formula	symmetry	functional	result
BaMg2AuSi	Fmm2	MS-PBEl	unit cell volume (20 atoms) 494.9 Å³
rock salt tin selenide	-	PBE	unit cell volume (8 atoms) 221.4 Å³
MnFe2CoPd8	Pmm2	MACE-MPA-0 (machine-learned potential)	unit cell volume 175.6 Å³; number of formula units Z 1; volume per atom 14.63 Å³
C20H18O2N4	P-1	HSE06+D3	unit cell volume 431.2 Å³; number of formula units Z 1
rhombohedral antimony triiodide	R-3	rVV10	unit cell volume (hexagonal axes, Z = 6) 1003 Å³; volume per atom 41.78 Å³
CaCu3Pt4O12	Im-3	r²SCAN	unit cell volume (40 atoms) 422.4 Å³; volume per atom 10.56 Å³
Ru4NiAl4Ge	Cm	r²SCAN	unit cell volume (Z = 2) 259.7 Å³; volume per atom 12.99 Å³
ordered GaSb0.25As0.75	Cm	MACE-MPA-0 (machine-learned potential)	unit cell volume 404.0 Å³; number of atoms in the cell 16; volume per atom 25.25 Å³